Calculated properties

CdMgSe2 (P3m1) by DFT (PBE) → unit cell volume (4 atoms) 113.4 Å³, volume per atom 28.35 Å³
CuCl2 (Pnma) by r2SCAN+rVV10 → unit cell volume 252.4 Å³, number of atoms in the cell 12